Computed values

GGA-PBE gives YAl2BN4 [P3m1] a volume of the unit cell of 89.71 Å³, a number of formula units Z of 1 and a volume per atom of 11.21 Å³.
r²SCAN gives VMoSiGe3 [Cm] a volume of the unit cell of 171.6 Å³, a number of formula units Z of 2 and a volume per atom of 14.30 Å³.
GGA-PBEsol gives RuCoIrNiSi$_8$ [P2/m] a conventional cell volume (Z = 1) of 166.2 Å³.
MEAM (force field) gives fct CoPt a unit cell volume (2 atoms) of 27.01 Å³ and a volume per atom of 13.50 Å³.